Compound; Space group; System; Functional; Result
Ru5Si4; Pnma; (001) facet; DFT-r2SCAN; surface formation energy 2.34 J m⁻²
MgSr2AsP; Cmc2_1; electrons in the conduction band; HSE06+SOC; "thermopower at 900 K for a doping level of 1e+18 cm⁻³ -576 uV/K; thermopower at 900 K for a doping level of 1e+19 cm⁻³ -380 uV/K; thermopower at 900 K for a doping level of 1e+20 cm⁻³ -201 uV/K; thermopower at 900 K for a doping level of 1e+21 cm⁻³ -91 uV/K"
TiGdO3; Cmcm; -; r²SCAN+U; "elastic shear modulus 107 GPa; Young's modulus 272 GPa"
C19H16FN3O; P-1; -; r²SCAN+rVV10; "energy above the convex hull 255 meV atom⁻¹; cohesive energy of the solid 5.13 eV atom⁻¹; density 1.44 g/cc"